First-principles data

We ran GGA-PBEsol on rhombohedral Ti₃GaO₆ (No. 146) and found that its unit cell volume (hexagonal axes) is 305.2 Å³, its number of formula units Z is 3 and its volume per atom is 10.17 Å³. When trigonal Ti₃SSe₃Te₂ (No. 156) is calculated with rev-vdW-DF2, the unit cell volume is 205.4 Å³, the number of formula units Z is 1 and the volume per atom is 22.82 Å³. When Zr3B4 (Immm) is calculated with SOGGA11, the unit cell volume is 172.7 Å³ and the number of formula units Z is 2. When orthorhombic AsNO (No. 24) is calculated with BEEF-vdW, the unit cell volume (12 atoms) is 186.5 Å³. We ran r2SCAN meta-GGA on tetragonal NaTc₂As₂ (No. 139) and found that its unit cell volume (Z = 2) is 200.7 Å³. When triclinic CsTlAg₂Br₃Cl (No. 1) is calculated with r2SCAN+SOC, the unit cell volume is 279.0 Å³, the number of formula units Z is 1 and the volume per atom is 34.88 Å³. We ran PET-OMat-S (machine-learned potential) on hexagonal NiY₂SnS₆ (No. 187) and found that its unit cell volume (10 atoms) is 235.0 Å³. We ran r2SCAN meta-GGA on tetragonal Ag₃AsSe₄ (No. 121) and found that its unit cell volume (16 atoms) is 418.2 Å³ and its volume per atom is 26.14 Å³. We ran MACE-MPA-0 (machine-learned potential) on orthorhombic Ni₄NbZrSi₄ (No. 65) and found that its unit cell volume (20 atoms) is 265.6 Å³ and its volume per atom is 13.28 Å³. When tetragonal KLaHf₂O₆ (No. 121) is calculated with GGA-PBEsol, the unit cell volume is 269.2 Å³ and the number of atoms in the cell is 20. We ran GGA-PBEsol on rhombohedral CdPbF₆ (No. 148) and found that its unit cell volume (hexagonal axes, Z = 3) is 391.4 Å³. When alpha-V₂O₅ is calculated with r2SCAN+D3(BJ)-ATM, the unit cell volume (14 atoms) is 175.0 Å³ and the volume per atom is 12.50 Å³. When cubic BaPtP (No. 198) is calculated with r2SCAN+rVV10, the unit cell volume (12 atoms) is 279.7 Å³. We ran rev-vdW-DF2 on trigonal Pb₂Si₃C₄Ge (No. 156) and found that its unit cell volume (10 atoms) is 151.3 Å³. When tetragonal Ag₂ZnGeTe₄ (No. 121) is calculated with r2SCAN meta-GGA, the unit cell volume (16 atoms) is 489.9 Å³. We ran r2SCAN meta-GGA on tetragonal ZnCdS₂ (No. 122) and found that its unit cell volume is 356.2 Å³ and its number of atoms in the cell is 16. We ran r2SCAN meta-GGA on tetragonal NbGeSb (No. 129) and found that its unit cell volume (6 atoms) is 114.8 Å³. When La5In4Sn (P4/mmm) is calculated with r2SCAN meta-GGA, the unit cell volume is 309.7 Å³, the number of formula units Z is 1 and the volume per atom is 30.97 Å³. We ran GGA-PBE on monoclinic Eu₂MgWO₆ (No. 14) and found that its unit cell volume is 250.2 Å³ and its number of formula units Z is 2. We ran PET-OMat-S (machine-learned potential) on rhombohedral Zn₆MgS₆Se (No. 160) and found that its unit cell volume (hexagonal axes) is 885.5 Å³ and its number of atoms in the cell is 42. When Cs2Pd2NpTe4 (C2/m) is calculated with r2SCAN+rVV10, the unit cell volume (18 atoms) is 601.9 Å³. We ran r2SCAN meta-GGA on rhombohedral NaFe₅O₈ (No. 160) and found that its unit cell volume (hexagonal axes) is 910.6 Å³ and its number of formula units Z is 6. When HgCrO4 (Cmcm) is calculated with r2SCAN meta-GGA, the unit cell volume is 360.0 Å³ and the number of formula units Z is 4. We ran PET-OMat-S (machine-learned potential) on tetragonal CoAl₃ (No. 123) and found that its unit cell volume is 56.90 Å³ and its number of atoms in the cell is 4. We ran r2SCAN+rVV10 on monoclinic (HF)(NOF₃) (No. 4) and found that its unit cell volume is 170.7 Å³ and its number of atoms in the cell is 14. When monoclinic FeCuC (No. 11) is calculated with r2SCAN meta-GGA, the unit cell volume (72 atoms) is 797.8 Å³. We ran r2SCAN meta-GGA on monoclinic Cs₂Pa₃O₈ (No. 12) and found that its unit cell volume is 581.6 Å³ and its number of atoms in the cell is 26. We ran GGA-PBEsol on LaYTl2Te4 (P2/m) and found that its unit cell volume (Z = 1) is 275.9 Å³. We ran r2SCAN meta-GGA on CaZr2O4 (Cmcm) and found that its unit cell volume is 353.6 Å³ and its number of atoms in the cell is 28. We ran GGA-PBE on BaPbGe2 (C2/m) and found that its unit cell volume (24 atoms) is 692.4 Å³. When orthorhombic Ca₂ZnBi₂ (No. 36) is calculated with r2SCAN+rVV10, the unit cell volume is 582.8 Å³, the number of formula units Z is 4 and the volume per atom is 29.14 Å³. When tetragonal Au₉AgIn₂ (No. 123) is calculated with SevenNet-0 (machine-learned potential), the unit cell volume is 224.7 Å³ and the number of formula units Z is 1.